At the r2SCAN meta-GGA level, Sm2Li2Ge3 (space group No. 63) shows a plasma energy ħω_p of 2.1 eV, a root mean square electron velocity on the Fermi surface of 0.42 ×10⁶ m/s, a spin-summed density of states at the Fermi energy of 0.19 per eV per atom, an electron-phonon coupling strength of 0.26, a transport electron-phonon coupling constant of 0.26 and a phonon energy at which the cumulative transport electron-phonon coupling reaches half its total of 15 meV. According to r²SCAN with hybrid band edges, amorphous Dy0.6Ga0.4O1.5 on 4H-SiC (remark: a learned potential made the glass; this method failed a lab check: barrier for electrons; 4f levels left out) has an electron tunneling barrier of -0.268 eV. According to r2SCAN meta-GGA, Ag6AlSn (space group P4/mmm) has a density of states at the Fermi level of 0.29 per eV per atom. At the r²SCAN+rVV10 and r²SCAN level, YNaSe2 (space group No. 166) shows a frequency of the strongest IR mode of 156 cm⁻¹, an integrated intensity of the strongest infrared absorption band of 797 km/mol, a total IR intensity of 1052 km/mol and a highest polar longitudinal optical phonon frequency of 244 cm⁻¹. At the r²SCAN+rVV10 level, aluminium monoselenide (space group No. 194) shows a κ_L along the highest-κ direction at 300 K (r2SCAN, BTE) of 35.13 W/m-K. According to r²SCAN+rVV10, Sn2Zn2Sb3As (space group No. 5) has a first-order pressure coefficient of the electronic gap of 84.1 meV/GPa, a theoretical ∂E_g/∂(ln V) of -4.46 eV, a theoretical direct band gap deformation potential ∂E_g,dir/∂ln V of -4.46 eV and a modulus of hydrostatic compression of 53.0 GPa. At the rVV10 level, Zn2Pb3Se5 (space group No. 160) (+2% (0001) biaxial strain) (remark: without LO-TO splitting) shows a highest optical phonon frequency at Γ of 225 cm⁻¹. According to HSE06+BSE, Y2CN2O2 (space group No. 164) has a binding energy of the lowest Q = 0 exciton of 0.700 eV and a refractive index at 589 nm including excitonic effects of 2.043. At the r²SCAN+U level, FeSb3P6O24 (space group No. 146) shows a number of electrons in occupied 3d states per Fe atom of 5.5, a barycentre of the filled part of the Fe 3d band referenced to the valence band edge E_v of -5.32 eV, a number of electrons in occupied 5s states per Sb atom of 0.6, a barycentre of the filled part of the Sb 5s band referenced to the valence band edge E_v of -10.45 eV, a number of electrons in occupied 5p states per Sb atom of 1.1 and a barycentre of the filled part of the Sb 5p band referenced to the valence band edge E_v of -7.06 eV. According to r2SCAN meta-GGA, InSc (space group No. 63) has a local magnetic moment on Sc of 0.23 μ_B. According to Boltzmann equation in r²SCAN+U, W2V2BiSmO12 (space group No. 7) (remark: without scattering by spins) has a ratio of κ_ph along the most conductive direction to that along the least conductive (300 K, Boltzmann equation, r²SCAN+U) of 1.57, a lowest directional κ_L at 300 K (r2SCAN+U, phonon BTE) of 2.61 W/m-K and an average lattice thermal conductivity at 300 K (r2SCAN+U) of 3.28 W/m-K. At the r²SCAN+rVV10 level, an ultrathin sheet of ordered Sn0.5Ge0.5Te (parallel-stacked bilayer, Sn on top of Te) shows an interlayer binding energy E_b of the two sheets of 0.170 J m⁻². At the r2SCAN meta-GGA level, PtNiVTa (space group No. 47) shows a V_zz(V) of 2.89 ×10²¹ V/m² and an asymmetry parameter η of the V EFG tensor of 0.43. At the GGA-PBEsol level, MoTiGeC3 (space group No. 156) (remark: without LO-TO splitting) shows a highest optical phonon frequency at Γ of 784 cm⁻¹. According to r2SCAN meta-GGA, V6GaGe (space group Pm-3) has an enthalpy of formation of -0.31 eV/atom. According to r²SCAN+rVV10, C8H20AgBiI5N (space group P-1) has a V_zz(Ag) of -1.86 ×10²¹ V/m², an asymmetry parameter η of the Ag EFG tensor of 1, a V_zz(Bi) of -16.6 ×10²¹ V/m², an asymmetry parameter η of the Bi EFG tensor of 0.09, an abs(C_Q) for Bi of 169 MHz and a highest-frequency Bi NQR line of 28.2 MHz. At the r²SCAN+rVV10 level, InLiTeSe (space group No. 24) shows an enthalpy of formation of -0.88 eV/atom. According to r2SCAN meta-GGA, CuRh14Mg (space group No. 123) has a Bader partial charge averaged over Mg sites of 1.61 e, a Bader partial charge averaged over Rh sites of -0.13 e and a Bader partial charge averaged over Cu sites of 0.25 e. At the HSEsol level, Mg3Y4Ag (space group P4/mmm) (on the lattice of Mg3La4Ag) shows a theoretical energy gap of 0.00 eV. According to r2SCAN meta-GGA, Ni4Sc3Si4 (space group No. 71) has a vib. free energy (50 K) of 46 meV per atom, a vib. free energy (100 K) of 44 meV per atom, a vib. free energy (200 K) of 33 meV per atom, a vib. free energy (298 K) of 13 meV per atom, a vib. free energy (600 K) of -90 meV per atom and a vib. free energy (1000 K) of -285 meV per atom. According to r²SCAN+rVV10, K2PaTe3 (space group C2/m) has a magnetic moment per atom of 0.00 Bohr magnetons per atom. According to GGA-PBEsol, Ga5AlAs4Sb2 (space group P3m1) (-1.2% biaxial strain in the (0001) plane) has an energy difference ΔE with respect to the unstrained lattice of 3.430 meV per atom and an average in-plane normal stress (+ tensile, − compressive) of -1.790 GPa. According to r²SCAN+rVV10, CdSr2As2 (space group No. 36) has a Bader partial charge averaged over Sr sites of 1.42 e, a Bader partial charge averaged over Cd sites of 0.26 e and a Bader partial charge averaged over As sites of -1.55 e. At the HSE06 hybrid DFT level, ZrTa2C (space group P63/mmc) (remark: without LO-TO splitting) shows a highest optical phonon frequency at Γ of 654 cm⁻¹.